When Ruddlesden-Popper Co₃Nd₄O₁₀ in P2₁/c is calculated with HSE (remark: 4f levels left out), the calculated gap of one spin is 3.16 eV.
We ran r²SCAN on the (101̄0) surface of Zn₆Nd₂Ge₃ in P6̄2m (terminated by Ge over Nd) and found that its surface energy is 1.15 J/m².
We ran r²SCAN+D3(BJ) on a neutral Hᵢ center in SnCdSe₂ in P1̄ (24-atom cell, from the pure elements) and found that its defect formation energy is 1.50 eV.
When Ag₂Sr₂AsP in P6̄m2 is calculated with r²SCAN, the hole mass (in the ab plane) is 0.14 m_e and the hole mass (along c) is 0.94 m_e.
We ran r²SCAN+rVV10 on BaAg2SiSe4 in I-42m and found that its mean electron mass is 0.19 electron masses.
When holes in In₂Ca₃P₄ in Pnnm is calculated with HSE06 + spin-orbit coupling, the highest power factor over relaxation time (300 K) is 3.9 ×10¹⁰ W/(m K² s), the highest power factor over relaxation time (600 K) is 12 ×10¹⁰ W/(m K² s) and the highest power factor over relaxation time (900 K) is 24 ×10¹⁰ W/(m K² s).
We ran HSE on InScCu₂Ba₃O₅Te₂ in I4mm and found that its calculated least direct gap is 0.98 eV, its calculated band gap with spin-orbit coupling is 0.76 eV, its density is 6.48 g/cm³ and its energy above competing phases is 6 meV/atom.
We ran r²SCAN+rVV10 with HSE06 band edges on Fd-3m NdMg2(100) on F-43m AlSb(100), fit 2 (remark: this method failed a lab check: a barrier's change between two metals on one substrate; 4f levels left out) and found that its electron barrier is 0.704 eV and its hole barrier is 0.851 eV.